DFT results

the study of adsorption in HSE06+D4 (starting from r2SCAN's structures) run on (011̄2) delafossite copper(I) aluminate surface in R3̄m finished: E_ads of OH (HSE06+D4) = 0.78 eV